DFT results

r2SCAN meta-GGA gives Ru3Ta2Ti [P4/mmm] a unit-cell volume (6 atoms) of 91.54 Å³.
vdW-DF-cx predicts that MgAs2Te2Se2 [R-3m] has a unit-cell volume (hexagonal axes, Z = 3) of 518.5 Å³.
PET-OMAD-S (machine-learned potential) predicts that Nb3TaTi2 [Cmmm] has a unit-cell volume of 205.2 Å³ and a number of formula units Z of 2.
r2SCAN meta-GGA predicts that Zn2SeTe [R3m] has a unit-cell volume (hexagonal axes) of 307.3 Å³, a number of atoms in the cell of 12 and a volume per atom of 25.61 Å³.